Simulation summary

HSE06 gives a (001)-oriented surface of Fe4O5 in Cmcm, no. 63 (O-terminated, with Fe and O beneath, from the bulk band edges) a surface ionisation energy of 5.69 eV.
r²SCAN gives a (010)-oriented surface of Bi2S2Se in Immm, no. 71 (8.3 Å film) a surface ionisation energy of 5.47 eV.
r²SCAN predicts that the (121) surface of BiNbO4 in Pnna (ending in O over O and 2 O, from the bulk band edges) has a surface ionisation energy of 7.42 eV.
r²SCAN predicts that the (010) surface of Sr2YSbO6 in P21/c (11.7 Å film) has a surface ionisation energy of 5.86 eV.
HSE06 gives a (100)-oriented surface of melilite-type Y2Be2GeO7 (O-terminated, with Y beneath, from the bulk band edges) a surface ionisation energy of 7.23 eV.
r²SCAN gives the (10-11) surface of La3AgSiS7 in P63 (ending in S over half a plane of S, Ag, La (out of LaS) and La2S2, from the bulk band edges) a surface ionisation energy of 5.80 eV.
r²SCAN gives a (010)-oriented surface of Zn4MnS5 in Cm, no. 8 (Zn4MnS5-terminated, with Zn4MnS5 beneath, from the bulk band edges) a surface ionisation energy of 6.12 eV.
HSE06 predicts that a (010)-oriented surface of Gd3BiO7 in P-1, no. 2 (O-terminated, with O and 2 O beneath, from the bulk band edges) has a surface ionisation energy of 6.75 eV.
HSE06 predicts that a (110)-oriented surface of Ca2Sb2O2Se3 in C2/m, no. 12 (Se-terminated, with SbO beneath, from the bulk band edges) has a surface ionisation energy of 4.37 eV.
HSE06 gives a (201)-oriented surface of Ni3O4 in Cmmm, no. 65 (O-terminated, with Ni3O2 beneath, from the bulk band edges) a surface ionisation energy of 6.80 eV.
r2SCAN+rVV10 gives a (101)-oriented surface of K2Na3SiP3 in Pnma, no. 62 (Na-terminated, with P beneath, from the bulk band edges) a surface ionisation energy of 3.10 eV.
HSE06 gives a (211)-oriented surface of K2Sn2O3 in I213, no. 199 (terminated by KSn (out of KSnO), with 2 O beneath, from the bulk band edges) a surface ionisation energy of 3.55 eV.
r2SCAN+U predicts that a (201)-oriented surface of LaMnInO5 in Pbam, no. 55 has a surface ionisation energy of 5.36 eV.
HSE06 gives a (01-12)-oriented surface of CaBi2PdO6 in R3, no. 146 (O-terminated, with O and 2 Bi beneath, from the bulk band edges) a surface ionisation energy of 5.41 eV.
HSE06 gives the (001) surface of CsAl(NH2)4 in P4/n (ending in 4 H over Cs, from the bulk band edges) a surface ionisation energy of 4.96 eV.
r²SCAN gives the (02-21) surface of Cu3VSeS3 in R3m (ending in 3 Cu over S, from the bulk band edges) a surface ionisation energy of 5.90 eV.
GGA-PBEsol gives a (100)-oriented surface of ordered Ge0.25Si0.75 in P-4m2, no. 115 (13.6 Å film, hydrogen-capped) a surface ionisation energy of 4.50 eV.
r²SCAN predicts that a (010)-oriented surface of LiBS2O8 in Pc, no. 7 (terminated by half a layer of O, with O, O, LiO, S, S, B, O, O, O, O, O, O, O, O, B, S, S, LiO, O, O, 2 O and O beneath, from the bulk band edges) has a surface ionisation energy of 9.63 eV.
r²SCAN gives a (221)-oriented surface of CsCl-type calcium oxide a surface ionisation energy of 3.99 eV.
LDA+U gives the (010) surface of Cu2O3 in Fdd2 (14.9 Å film) a surface ionisation energy of 7.25 eV.
r2SCAN+rVV10 predicts that the (11-1) surface of AgInTeSe in Cc (ending in Ag over Se and Ag, from the bulk band edges) has a surface ionisation energy of 5.31 eV.
HSE06 predicts that a (01-1)-oriented surface of triclinic magnesium pyroborate (O-terminated, with Mg beneath, from the bulk band edges) has a surface ionisation energy of 7.90 eV.
HSE06 predicts that the (111) surface of AgBiFe2O6(O2) in P1 (ending in O over half a plane of O and FeO, from the bulk band edges) has a surface ionisation energy of 6.17 eV.
r2SCAN+D4 gives the (11-20) surface of CdInPSe in R3m (4.2 Å film) a surface ionisation energy of 5.82 eV.